Simulation summary

According to a dielectric-dependent hybrid+SOC, a LaGa$_{0.25}$Sc$_{0.75}$O$_{3}$/BiScO$_{3}$ heterostructure, coherently strained to (001)-oriented LaGa$_{0.25}$Sc$_{0.75}$O$_{3}$ (remark: this method failed a lab check: barrier for electrons) has an electron barrier from the first layer into the second of -1.954 eV.

According to HSE06+SOC, a GaAs$_{0.5}$Sb$_{0.5}$/Al$_{0.375}$Ga$_{0.625}$As$_{0.625}$Sb$_{0.375}$ heterostructure, coherently strained to (001)-oriented InP has an electron barrier from the first layer into the second of 0.261 eV, a hole barrier from the first layer into the second of 0.220 eV, a theoretical first layer's gap of 0.741 eV and a theoretical second layer's gap of 1.22 eV.

According to HSE06+SOC, a GaP$_{0.25}$Sb$_{0.75}$/GaSb heterostructure, coherently strained to (001)-oriented GaSb has an electron barrier from the first layer into the second of 0.217 eV, a hole barrier from the first layer into the second of -0.0266 eV, a theoretical first layer's gap of 0.399 eV and a theoretical second layer's gap of 0.589 eV.

At the HSE06+SOC level, In0.375Ga0.625As/In0.4375Ga0.5625As0.75Sb0.25 on InP(001) shows an electron barrier from the first layer into the second of 0.101 eV, a hole barrier from the first layer into the second of -0.266 eV, a theoretical first layer's gap of 0.602 eV and a theoretical second layer's gap of 0.437 eV.